Simulation summary

## Co₂GaY (Pmma, No. 51)
DFT (r2SCAN) results
magnetic moment: 0.00 μB/formula unit

## KZn7Pd7VF48 (P1)
r2SCAN0 results
M_tot: 0.00 μB per formula unit

## Al2CCl2 (R-3m)
r2SCAN+rVV10 results
total magnetic moment per formula unit: 0.00 μB

## cesium tetratitanate (Cs₂Ti₄O₉) (C2/m, No. 12)
hybrid DFT (HSE06) results
net magnetic moment: 0.00 μB per formula unit